## M-type LuTaO$_4$ (C2/c), under biaxial strain of +2% in the (100) plane
HSE06 results
calculated smallest direct gap: 5.923 eV
hole mass (harmonic mean over directions): 1.651 m_e
energy relative to the unstrained cell: 9.281 meV/atom
mean in-plane stress, positive in tension: 6.027 GPa

## RbHoMgCl6 (P-31c)
HSE06 results
remark: 4f levels left out
calculated band gap: 6.88 eV

## Co$_2$Ni$_3$Pt (R-3m)
r²SCAN results
shear modulus: 84.5 GPa
Young's modulus: 225 GPa
Poisson ratio: 0.33
density: 11.7 g/cm³
hydrostatic bulk modulus: 220 GPa
universal anisotropy index: 0.92

## Ba$_3$CrZr$_2$O$_9$ (C2/m)
r²SCAN+U results
electron mass (along b): 0.72 m_e
electron mass (at 20° from [101]): 1.1 m_e